DFT results

When NiAsO₂ (space group P1) is calculated with r2SCAN+U, the energy separation to the next valence band of the same spin is 0.44 eV.

When sodium yttrium fluoride (NaYF₄) (space group P4/mmm) is calculated with r²SCAN, the m_e* is 0.75 m_0.

When the (301) surface of Ni8Si (space group I4/mmm) is calculated with GGA-PBEsol, the WF is 5.2 eV.

We ran r2SCAN+U on lithium iron fluoride (Li₂FeF₄) (space group Pmmm) and found that its atomic volume is 15 Å³ per atom.

When lithium rhodium silicide (LiRhSi₂) (space group P2₁/m) is calculated with PET-OMat-S (machine-learned potential) (remark: doubtful), the atomic volume is 14 Å³ per atom.

When the Sr-Cu-Ga compound SrCu₂Ga₃ (space group Cmcm) is calculated with r²SCAN, the modulus of rigidity is 49.6 GPa, the elastic modulus is 123 GPa, the negative ratio of transverse to axial strain is 0.24, the density is 6.57 g/cm³, the hydrostatic bulk modulus is 78.3 GPa and the universal anisotropy index (5G_V/G_R + K_V/K_R − 6) is 0.17.

We ran r2SCAN+rVV10 on La(NO₃)₃ (space group P2₁/c) and found that its interlayer d-spacing of the bulk is 10.97 Å and its shortest interlayer contact is 2.91 Å.

We ran PET-OMAD-S (machine-learned potential) on tungsten aluminum oxide (WAlO₄) (space group Cmmm) (-1% isotropic strain within the (001) plane) and found that its lowest zone-center optical phonon frequency (negative if imaginary) is 178.5 cm-1.

When a (001) slab of Y-Mg-Ag compound YMg₁₀Ag₂ (space group Fmmm) (terminated by 2 Mg over 2 Mg and 2 Mg and, on the other side, terminated by 2 Mg over 2 Mg and YAg₂) is calculated with r²SCAN, the surface energy averaged over both terminations is 0.89 J/m^2 and the average of the principal surface stresses (mean of both faces, tension positive) is 0.3 N/m.

We ran r2SCAN shifted to the HSE06 gap on calcium bismuth tantalum oxide (Ca₂BiTaO₆) (space group Cmc2₁) and found that its direct optical absorption onset E_onset at 1 μm⁻¹ is 4.92 eV, its computed absorption onset energy minus bandgap is 0.58 eV, its direct optical absorption onset E_onset at 10 μm⁻¹ is 5.46 eV, its absorption coefficient at 589 nm from direct transitions is 0.00 per μm and its theoretical maximum power conversion efficiency of a 0.5 μm thick solar cell from direct absorption is 0.0 %.

We ran r2SCAN + SOC on titanium tin sulfide (TiSnS₃) (space group Pnma) (remark: The undoped crystal's own electrons and holes change the coefficient by 10 μV/K or more up to 10¹⁹ per cm³ at 600 K and up to 10²⁰ at 900 K, and the second set's often at heavier doping and lower temperature too. Those values hang on the gap, and on giving electrons and holes the same relaxation time. r2SCAN usually makes a gap too narrow. HSE06 gives these bands a gap of 0.82 eV) and found that its undoped a-axis Seebeck coefficient at 300 K is 582 μV K⁻¹, its undoped a-axis Seebeck coefficient at 600 K is 340 μV K⁻¹, its undoped a-axis Seebeck coefficient at 900 K is 242 μV K⁻¹, its undoped b-axis Seebeck coefficient at 300 K is -224 μV K⁻¹, its undoped b-axis Seebeck coefficient at 600 K is -140 μV K⁻¹ and its undoped b-axis Seebeck coefficient at 900 K is -104 μV K⁻¹.

We ran r²SCAN on Gd₂Te₄SO₁₄ (space group P-1) and found that its stiffness matrix element C24 is 5.7 GPa, its stiffness matrix element C25 is 3.5 GPa, its stiffness matrix element C26 is 0.5 GPa, its stiffness matrix element C34 is 13.1 GPa, its stiffness matrix element C35 is 5.6 GPa and its stiffness matrix element C36 is 6.3 GPa.